Calculated properties

Within SevenNet-l3i5 (machine-learned potential), Ba3La3InO9 in R3 is found to have a unit cell volume (hexagonal axes) of 923.4 Å³ and a number of atoms in the cell of 48.

Ta2WNi in #123 was studied in DFT (r2SCAN), where its unit cell volume equals 62.47 Å³ and its number of formula units Z equals 1.

HfZr4Se5Te5 in P3m1 was studied in r2SCAN+rVV10, where its unit cell volume equals 425.3 Å³, its number of formula units Z equals 1 and its volume per atom equals 28.35 Å³.

Ta4Nb5 in #164 was studied in DFT (r2SCAN), where its unit cell volume equals 162.1 Å³, its number of atoms in the cell equals 9 and its volume per atom equals 18.01 Å³.

Within DFT (r2SCAN), Ti2Pt3Cu2 in C2/m is found to have a unit cell volume (14 atoms) of 201.0 Å³.

Within DFT (LDA), CoIn2TiO6 in P-6m2 is found to have a unit cell volume of 111.3 Å³ and a number of atoms in the cell of 10.

CuGaF6 in R-3 was studied in r2SCAN+U, where its unit cell volume (hexagonal axes) equals 266.2 Å³ and its number of atoms in the cell equals 24.

La3Mn2N6 in #139 was studied in DFT (r2SCAN), where its unit cell volume equals 300.3 Å³ and its number of formula units Z equals 2.

Within r2SCANh, MgAg2GeSe4 in #121 is found to have a unit cell volume of 413.0 Å³ and a number of atoms in the cell of 16.

CoNi in #166 was studied in DFT-PBEsol, where its unit cell volume (hexagonal axes, Z = 3) equals 62.09 Å³.

VPt2Sb3 in Cm was studied in r2SCAN+rVV10, where its unit cell volume equals 3281 Å³, its number of atoms in the cell equals 156 and its volume per atom equals 21.03 Å³.

BaAlGe in #194 was studied in DFT (r2SCAN), where its unit cell volume equals 170.3 Å³ and its number of atoms in the cell equals 6.

Within BLYP, Ti2InS in #160 is found to have a unit cell volume (hexagonal axes) of 227.2 Å³, a number of formula units Z of 3 and a volume per atom of 18.94 Å³.

Within PBE+D3(BJ), AlPTe4 in #23 is found to have a unit cell volume of 365.2 Å³ and a number of atoms in the cell of 12.

Ba2MnTiO5 in #46 was studied in r2SCAN+U, where its unit cell volume (36 atoms) equals 528.8 Å³.

ThNBr in #129 was studied in HSE06+D3, where its unit cell volume (Z = 2) equals 120.9 Å³ and its volume per atom equals 20.15 Å³.